Crystal	Space group	System	Method	Remark	Formation energy (EF = Eg/2) [eV]
zinc-blende CdTe	F-43m	Sb on Te's site, in the growth that favours it most	r2SCAN+rVV10 with HSE06 band edges	further charges may be stable	0.65
alpha-O6P2Zn	-	Zn self-interstitial, in the growth regime where the defect forms most readily	r2SCAN with HSE06 band edges	further charges may be stable	1.57
ordered Hg0.5Cd0.5S	Pna2_1	antisite Cd on the Hg sublattice, in the growth regime where the defect forms most readily	r2SCAN+rVV10 with HSE06 band edges	-	-0.10
BiIn3Te6	P21/m	interstitial Te, in the growth that favours it most	r2SCAN+rVV10 with HSE06 band edges	further charges may be stable	0.65
HfZrO4	P-1	O vacancy, site 2i at 0.43 0.17 0.34, in the growth that favours it most	r2SCAN with HSE06 band edges	further charges may be stable	-0.92
strontium palladium oxide (Sr6Pd5O15)	C2	substitutional N impurity at the O site, 2b site (0, 0.32, 0.5), in equilibrium with the compound's decomposition products	r2SCAN with HSE06 band edges	-	4.35
ordered CuAlSe0.5S1.5	C2	vacancy on the Al sublattice, in the growth regime where the defect forms most readily	r2SCAN with HSE06 band edges	further charges may be stable	1.33
Ga5P3Se3	Pmm2	vacancy on the Se sublattice, 1b site (0, 0.5, 0.26), under growth conditions most favorable to the defect	r2SCAN with HSE06 band edges	-	1.26
Ag2Al2TeSe3	C2	Ag vacancy, in the growth that favours it most	r2SCAN+rVV10 with HSE06 band edges	-	0.08
CMgN2	P6_3/mmc	substitutional Zn impurity at the Mg site, in the growth regime where the defect forms most readily	r2SCAN with HSE06 band edges	-	1.75
rock-salt MgSe	Fm-3m	vacancy on the Mg sublattice, in the growth regime where the defect forms most readily	r2SCAN with HSE06 band edges	-	0.45
ordered Mg0.25Zn0.75O	Cm	substitutional Li impurity at the Zn site, lattice site 2a (0.25 0 0.91), growth environment most favourable for its incorporation	r2SCAN with HSE06 band edges	further charges may be stable	0.77
alpha-Al2O3	-	substitutional Zn impurity at the Al site, in the growth regime where the defect forms most readily	r2SCAN with HSE06 band edges	further charges may be stable	0.25
yttrium zirconium oxide (Y4Zr3O12)	P-1	substitutional Mg impurity at the Y site, 2i site at (0.3, 0.13, 0.61), under the growth conditions most favorable for the defect	r2SCAN with HSE06 band edges	further charges may be stable	0.54
MgO6Sr2Te	C2/m	antisite Mg on the Sr sublattice, in the growth regime where the defect forms most readily	r2SCAN with HSE06 band edges	-	1.58
Cu2InGaO4	P-3m1	O vacancy, site 2d at 1/3 2/3 0.1, in the growth that favours it most	r2SCAN with HSE06 band edges	further charges may be stable	2.44